First-principles data

Q: What does r²SCAN+rVV10 give for Ge₀.₂₈Te₀.₂₃Se₀.₄₉ glass (remark: a learned potential made the glass)?
A: The vibrational contribution to the entropy at 300 K is 5.09 k_B per atom and the zero-point vibrational energy (ZPVE) is 25.9 meV/atom.

Task: estimate the r²SCAN+rVV10 result for Si₀.₆₉Ba₀.₂₅Al₀.₀₆O₁.₇₂ glass (remark: a learned potential made the glass).
Answer: vibrational contribution to the entropy at 300 K 2.15 k_B per atom and zero-point vibrational energy (ZPVE) 91.8 meV/atom

Task: estimate the r²SCAN+rVV10 result for SiBZrOxNy glass (Si:B:Zr = 51:25:24, O:N = 76:24) (remark: a learned potential made the glass).
Answer: vibrational contribution to the entropy at 300 K 1.67 k_B per atom and zero-point vibrational energy (ZPVE) 103 meV/atom

Task: estimate the r²SCAN+rVV10 result for Hf₀.₈₇Ta₀.₁₃O₂.₀₆₅ glass (remark: a learned potential made the glass).
Answer: vibrational contribution to the entropy at 300 K 2.45 k_B per atom and zero-point vibrational energy (ZPVE) 68.2 meV/atom